{"formula": "tetragonal Ni8Sn", "sg": "No. 139", "xc": "DFT (r2SCAN)", "magnetisation μ_0M [T]": 0.47, "spin polarization ratio at the Fermi level [%]": -60}
{"formula": "monoclinic V2MnPd6", "sg": "No. 12", "xc": "DFT (r2SCAN)", "magnetisation μ_0M [T]": 0.002, "spin polarization ratio at the Fermi level [%]": -63}